We ran PET-OMat-S (machine-learned potential) on the Nb-Sn compound NbSn (space group P2<sub>1</sub>3) and found that its energy relative to the I4/mmm structure is -59.59 meV/atom.